First-principles data

Calculations on CdMgSe4SnZn (I-4, #82) with DFT-r2SCAN yield a unit-cell volume (Z = 2) of 458.3 Å³.
Calculations on CIn2S (R3m, #160) with DFT-PBE yield a unit cell volume (hexagonal axes, 12 atoms) of 256.8 Å³.